Within PBEsol+DMFT, Mo<sub>2</sub>TaZr (Fm-3m, cubic) is found to have a Sommerfeld coefficient γ of 12.248 mJ/(mol K²).
Ga<sub>2</sub>Ni<sub>2</sub>Sr (P4/nmm, tetragonal) was studied in PBEsol+DMFT, where its Sommerfeld coefficient γ equals 8.805 mJ/(mol K²).